r²SCAN gives BeCl$_{3}$Li (C2, No. 5) a volume of 21.2 Å³/atom.

r²SCAN predicts that NaBS2O8 (I-4) has a volume of 11.5 Å³/atom.

r²SCAN predicts that P$_{4}$SbSn$_{3}$ (Pm$\bar{3}$m, No. 221) has a volume of 21.5 Å³/atom.

r2SCAN+rVV10 predicts that Mo$_{3}$O$_{8}$Sn$_{2}$ (R3m, No. 160) has a volume of 15.5 Å³/atom.